Simulation summary

Calculations on MnDy2BaO5 (space group Pnma, No. 62) (T = 300 K) with r²SCAN+U yield a phonon thermal conductivity in the a direction inside one 100 nm grain of 2.2 W/m·K, a single-grain lattice thermal conductivity κl (b axis, 100 nm grain) of 2.9 W/m·K and a κL along c in a single 100 nm grain of 2.0 W/m·K.
With r2SCAN, we obtain for ZrSi2O6 (space group C2/c, No. 15) (T = 300 K) a phonon thermal conductivity in the a direction inside one 100 nm grain of 4.9 W/m·K, a single-grain lattice thermal conductivity κl (b axis, 100 nm grain) of 4.9 W/m·K and a κL along c in a single 100 nm grain of 9.0 W/m·K.
Calculations on Ag2CaBa2S4 (space group C2/m, No. 12) (T = 300 K) with r²SCAN+rVV10 yield a phonon thermal conductivity in the a direction inside one 100 nm grain of 0.73 W/m·K, a single-grain lattice thermal conductivity κl (b axis, 100 nm grain) of 1.2 W/m·K and a κL along c in a single 100 nm grain of 0.70 W/m·K.
Calculations on Mn2CaSb2 (space group P-3m1, No. 164) (T = 300 K) with r²SCAN+rVV10 yield a phonon thermal conductivity in the a direction inside one 100 nm grain of 3.9 W/m·K, a single-grain lattice thermal conductivity κl (b axis, 100 nm grain) of 3.9 W/m·K and a κL along c in a single 100 nm grain of 3.5 W/m·K.
With r2SCAN, we obtain for BaCaH2P2O8 (space group P21/c, No. 14) (T = 300 K) a phonon thermal conductivity in the a direction inside one 100 nm grain of 0.96 W/m·K, a single-grain lattice thermal conductivity κl (b axis, 100 nm grain) of 1.5 W/m·K and a κL along c in a single 100 nm grain of 1.1 W/m·K.
Calculations on GaInZnTe2Se2 (space group P1, No. 1) (T = 600 K) with r²SCAN+rVV10 yield a phonon thermal conductivity in the a direction inside one 100 nm grain of 1.3 W/m·K, a single-grain lattice thermal conductivity κl (b axis, 100 nm grain) of 1.4 W/m·K and a κL along c in a single 100 nm grain of 1.8 W/m·K.
With r2SCAN, we obtain for Ca2SrO3 (space group P-3m1, No. 164) (T = 300 K) a phonon thermal conductivity in the a direction inside one 100 nm grain of 6.8 W/m·K, a single-grain lattice thermal conductivity κl (b axis, 100 nm grain) of 6.8 W/m·K and a κL along c in a single 100 nm grain of 4.5 W/m·K.
Calculations on indium(II) sulfide (InS) (space group R-3m, No. 166) (T = 600 K) with r²SCAN+rVV10 yield a phonon thermal conductivity in the a direction inside one 100 nm grain of 4.3 W/m·K, a single-grain lattice thermal conductivity κl (b axis, 100 nm grain) of 4.3 W/m·K and a κL along c in a single 100 nm grain of 0.58 W/m·K.
Calculations on IrNiSbO6 (space group P42nm, No. 102) (T = 300 K) with r²SCAN+U yield a phonon thermal conductivity in the a direction inside one 100 nm grain of 13 W/m·K, a single-grain lattice thermal conductivity κl (b axis, 100 nm grain) of 13 W/m·K and a κL along c in a single 100 nm grain of 15 W/m·K.
With r²SCAN+U+rVV10, we obtain for oxovanadium(IV) hydroxide (VO(OH)2) (space group C2/c, No. 15) (T = 600 K) a phonon thermal conductivity in the a direction inside one 100 nm grain of 5.2 W/m·K, a single-grain lattice thermal conductivity κl (b axis, 100 nm grain) of 8.1 W/m·K and a κL along c in a single 100 nm grain of 9.1 W/m·K.
Calculations on bromapatite (Ca5P3O12Br) (T = 300 K) with r2SCAN yield a phonon thermal conductivity in the a direction inside one 100 nm grain of 1.3 W/m·K, a single-grain lattice thermal conductivity κl (b axis, 100 nm grain) of 1.3 W/m·K and a κL along c in a single 100 nm grain of 1.5 W/m·K.
With r2SCAN, we obtain for Zn3SeS2 (space group Cc, No. 9) (T = 300 K) a phonon thermal conductivity in the a direction inside one 100 nm grain of 6.6 W/m·K, a single-grain lattice thermal conductivity κl (b axis, 100 nm grain) of 5.8 W/m·K and a κL along c in a single 100 nm grain of 6.6 W/m·K.